Ca₂InPd₂ (C2/c); r2SCAN, from the optical spectrum; Drude plasma energy ħω_p 3.02 eV
Cu2ZnGa (Pnma), wavelength: 633, thickness: 10; r2SCAN, from the optical spectrum; Drude plasma energy ħω_p 7.92 eV
CsS₆Th₂ (Immm); r2SCAN+rVV10, from the optical spectrum; Drude plasma energy ħω_p 3.76 eV
BaCdIn₃ (I4̄m2); r2SCAN, from the optical spectrum; Drude plasma energy ħω_p 4.24 eV
ordered LiIn₀.₅Al₀.₅ (F4̄3m), wavelength: 250, thickness: 10; PBE, from the optical spectrum; Drude plasma energy ħω_p 3.10 eV
1T-CS₂Ta₂; r2SCAN, from the optical spectrum; Drude plasma energy ħω_p 4.14 eV
YGa3 (Pm-3m); r2SCAN, from the optical spectrum; Drude plasma energy ħω_p 7.17 eV
Hg2Cd (I4/mmm), wavelength: 413, thickness: 10; r2SCAN, from the optical spectrum; Drude plasma energy ħω_p 7.80 eV
AuInLi₂ (F4̄3m); r2SCAN, from the optical spectrum; Drude plasma energy ħω_p 7.57 eV
Cu₄Na₃Se₄ (C2/m); r2SCAN+rVV10, from the optical spectrum; Drude plasma energy ħω_p 2.32 eV
LiMgHg (P63/mmc); r2SCAN, from the optical spectrum; Drude plasma energy ħω_p 7.14 eV
RuTe₂Zr₆ (P6̄2m); r2SCAN, from the optical spectrum; Drude plasma energy ħω_p 3.52 eV
Cu₅Li₉Si₅ (R3m); r2SCAN, from the optical spectrum; Drude plasma energy ħω_p 5.62 eV
MoSi2-type PdTi₂; r2SCAN, from the optical spectrum; Drude plasma energy ħω_p 4.59 eV
CuSiY (P6₃/mmc), wavelength: 633, thickness: 10; PBEsol, from the optical spectrum; Drude plasma energy ħω_p 3.18 eV
Cl₅Hg₄Zr (Cmmm); r2SCAN+D4, from the optical spectrum; Drude plasma energy ħω_p 3.80 eV